[r²SCAN] Mn3Ta5 (#123), +1.5% uniaxial strain along [001]: volume = 15.3 Å³ per atom
[SevenNet-0 (machine-learned potential)] AlSc7N8 (R-3m) (remark: without LO-TO splitting): top optical phonon = 707 cm⁻¹